Calculated properties

LaNb3O9 (space group C2, monoclinic) | DFT-r2SCAN | energy-harvesting figure of merit FOM_max 55.9 GPa